Task: estimate the r2SCAN+rVV10 result for monoclinic Na3PuTi2Te6 (C2/m, No. 12).
Answer: formation energy -1.1 eV per atom